{"compound": "HfZrSiO₆", "space_group": "C2/c, #15", "method": "PBE", "unit cell volume (36 atoms) [Å³]": 436.7}